Calculations on Ta3 Ti1 (Cmmm, orthorhombic) with PBEsol yield a conventional cell volume of 139.1 Å³ and a number of atoms in the cell of 8.
Calculations on Cu1 In1 Rh2 Sc4 (R$\bar{3}$m, rhombohedral) with r2SCAN yield a conventional cell volume (hexagonal axes) of 433.7 Å³, a number of atoms in the cell of 24 and a volume per atom of 18.07 Å³.
With r2SCAN+rVV10, we obtain for Ge2 Se4 Ta1 (P3m1, trigonal) a conventional cell volume of 157.8 Å³ and a number of atoms in the cell of 7.
Calculations on Ru1 Sc6 Se2 (P$\bar{6}$2m, hexagonal) with PBEsol yield a conventional cell volume of 174.2 Å³ and a number of formula units Z of 1.
With PBEsol, we obtain for Al1 Ga1 O6 Sc2 (Cm, monoclinic) a conventional cell volume (20 atoms) of 219.2 Å³ and a volume per atom of 10.96 Å³.
With r2SCAN, we obtain for BiInO$_{3}$ (bismuth indate) (R3c, rhombohedral) a conventional cell volume (hexagonal axes) of 435.0 Å³, a number of atoms in the cell of 30 and a volume per atom of 14.50 Å³.
Calculations on W2Mo3 (Fmmm) with PET-MAD-S 1.6 (machine-learned potential) yield a conventional cell volume of 317.6 Å³, a number of formula units Z of 4 and a volume per atom of 15.88 Å³.
Calculations on Ba2 Cu1 O6 Ru1 (P6$_{3}$/mmc, hexagonal) with r2SCAN yield a conventional cell volume (40 atoms) of 532.0 Å³ and a volume per atom of 13.30 Å³.
Calculations on Ti3MoN2 (C2/m) with PBEsol yield a conventional cell volume (Z = 4) of 290.7 Å³ and a volume per atom of 12.11 Å³.
Calculations on Ag2TeS (Cmc21) with optPBE-vdW yield a conventional cell volume of 412.9 Å³, a number of atoms in the cell of 16 and a volume per atom of 25.81 Å³.
Calculations on CoPdAu2Ni3 (Imm2) with EAM (force field) yield a conventional cell volume of 187.1 Å³, a number of formula units Z of 2 and a volume per atom of 13.36 Å³.
Calculations on Cu2MoSe4 (Ama2) with r2SCAN+rVV10 yield a conventional cell volume of 554.2 Å³ and a number of atoms in the cell of 28.
With rigid-ion Morse (force field), we obtain for Cu2 O2 Sr1 (I4$_{1}$/amd, tetragonal) (remark: doubtful: it relaxed to a cell whose proportions differ from the given one's by over 8%) a conventional cell volume (Z = 4) of 273.4 Å³.
Calculations on Al3 Co2 Cu1 (I4/mmm, tetragonal) with EAM (force field) yield a conventional cell volume (24 atoms) of 317.8 Å³.
Calculations on AlB2-type yttrium diboride (P6/mmm, hexagonal) with PET-OMAD-S (machine-learned potential) yield a conventional cell volume (3 atoms) of 35.49 Å³ and a volume per atom of 11.83 Å³.
With MACE-MPA-0 (machine-learned potential), we obtain for AlB3NP3 (Pm) a conventional cell volume of 93.92 Å³ and a number of atoms in the cell of 8.
Calculations on Bi2 Ga3 In1 P2 (Amm2, orthorhombic) with r2SCAN yield a conventional cell volume of 433.9 Å³, a number of formula units Z of 2 and a volume per atom of 27.12 Å³.
With PBE, we obtain for C1 Ge2 Pb1 (P$\bar{6}$m2, hexagonal) a conventional cell volume (Z = 2) of 173.8 Å³.
With PBEsol, we obtain for Co3 Ir1 Pd1 (P2/m, monoclinic) a conventional cell volume (10 atoms) of 122.5 Å³ and a volume per atom of 12.25 Å³.
With r2SCAN, we obtain for Fe3 Mg3 O16 P4 (P1, triclinic) a conventional cell volume (Z = 1) of 322.7 Å³.
Calculations on Zr2MoCu (Fm-3m) with r2SCAN+rVV10+SOC yield a conventional cell volume of 284.1 Å³ and a number of formula units Z of 4.
With r2SCAN+rVV10, we obtain for Li1 P2 Pd4 (Cmmm, orthorhombic) a conventional cell volume of 211.1 Å³, a number of atoms in the cell of 14 and a volume per atom of 15.08 Å³.
Calculations on In4P3Sb (R3m) with HSEsol yield a conventional cell volume (hexagonal axes) of 649.9 Å³ and a number of formula units Z of 3.
With r2SCAN+rVV10, we obtain for TbHICl (R3m) a conventional cell volume (hexagonal axes, 12 atoms) of 276.8 Å³.
Calculations on LaMg3Pd2 (P6/mmm) with r2SCAN yield a conventional cell volume of 127.7 Å³ and a number of formula units Z of 1.
With PBE+D2, we obtain for As$_{2}$O$_{3}$ (arsenic(III) oxide) (Fdd2, orthorhombic) a conventional cell volume of 684.0 Å³, a number of atoms in the cell of 40 and a volume per atom of 17.10 Å³.
Calculations on As1 Ba2 Bi3 Pd4 (P$\bar{4}$m2, tetragonal) with r2SCAN+rVV10 yield a conventional cell volume of 248.4 Å³, a number of formula units Z of 1 and a volume per atom of 24.84 Å³.
With r2SCAN, we obtain for In1 Nb1 Ni1 Rh1 (F$\bar{4}$3m, cubic) a conventional cell volume of 248.0 Å³ and a number of atoms in the cell of 16.
Calculations on Ti3Co2Ni (C2/c) with MACE-MPA-0 (machine-learned potential) yield a conventional cell volume of 324.9 Å³ and a number of atoms in the cell of 24.
With r2SCAN+rVV10, we obtain for AsS (arsenic monosulfide) (Pbcn, orthorhombic) a conventional cell volume (64 atoms) of 1428 Å³.
Calculations on Cu$_{2}$O (copper(I) oxide) (Cmcm, orthorhombic) with PBEsol yield a conventional cell volume (Z = 4) of 153.4 Å³ and a volume per atom of 12.78 Å³.
With r2SCAN, we obtain for As1 B2 In2 Sb3 (Pmm2, orthorhombic) a conventional cell volume of 196.4 Å³ and a number of atoms in the cell of 8.